DFT results

1. Mg2ZrO4 (C2/m, No. 12): DFT (LDA) volume of the unit cell (Z = 2) 177.9 Å³
2. Tl2HgMnCl6 (C2/m, No. 12): r²SCAN+U+rVV10 volume of the unit cell (20 atoms) 523.2 Å³, volume per atom 26.16 Å³